Simulation summary

compound; symmetry; case; method; remark; result
LaFePoO6; P-31c; -; r²SCAN+U; -; "hole mass (in the ab plane) 6.3 m_e; hole mass (along c) 6.5 m_e"
USnF6; P2/c, #13; -; r²SCAN+rVV10; -; formation energy -3.4 eV per atom
PtCoO2(01-12) [R-3m]/YF3(010) [Pnma] interface; -; -; r²SCAN+rVV10; this method failed a lab check: work of separation; work of separation 0.870 J/m²
FeNi4Ir2; C2/m, #12; -; r2SCAN meta-GGA; -; "elastic constant (C44) 150 GPa; elastic constant (C55) 90.9 GPa; elastic constant (C66) 146 GPa; elastic constant (C15) -38.3 GPa; elastic constant (C25) -0.3 GPa; elastic constant (C35) 27.4 GPa"
SrCaMgPAs; Cmc2_1, #36; neutral Sr_Ca center, supercell size: 60 atoms, reference: pure elements; DFT (PBEsol); -; formation energy 0.2 eV
Sr4O3F2; C2/m, #12; -; r2SCAN meta-GGA; -; "mean Bader charge (Sr) 1.58 e; mean Bader charge (O) -1.52 e; mean Bader charge (F) -0.87 e"
Zr2CuAl; P4/mmm, #123; -; SOGGA; -; lowest optical phonon at the zone centre (negative if imaginary) 125.0 cm⁻¹
AuS; C2/m; -; r²SCAN+SOC; The undoped crystal's own electrons and holes change the coefficient by 10 μV/K or more up to 10¹⁸ per cm³ at 600 K and up to 10¹⁹ at 900 K, and the second set's often at heavier doping and lower temperature too. Those values, of which some even have their sign reversed, hang on the gap, and on giving electrons and holes the same relaxation time. r2SCAN usually makes a gap too narrow. HSE06 gives these bands a gap of 1.00 eV; "undoped Seebeck coefficient (third, 300 K) 472 μV/K; undoped Seebeck coefficient (third, 600 K) 247 μV/K; undoped Seebeck coefficient (third, 900 K) 169 μV/K"
La2ScPt4Si3; P-4m2, #115; -; r2SCAN meta-GGA; -; "absorption of a small sphere in water (400 to 700 nm) 17 μm²/μm³; absorption of a small sphere in water (700 to 1350 nm) 9.1 μm²/μm³"
Sr3Pd3Sb; Cmcm, #63; -; r2SCAN meta-GGA; -; "interband ε2 (3 eV) 7.3; interband ε2 (5 eV) 3.9"
alpha-La2WO6; -; N_O center, Wyckoff position 2a at (0, 0.45, 0.54), chemical potentials most favourable to the defect; r²SCAN with HSE06 band edges; -; "formation energy with Fermi level at valence band top (charge +3) -2.48 eV; formation energy with Fermi level at valence band top (charge +2) -1.53 eV; formation energy with Fermi level at valence band top (charge -1) 3.90 eV"
ordered MgTe0.5Se0.5; P-4m2, #115; light: 405, lifetime: 1, gap: HSE06, bands: semilocal; HSE06, with r²SCAN's spin-orbit correction; -; calculated band gap in the cell 2.61 eV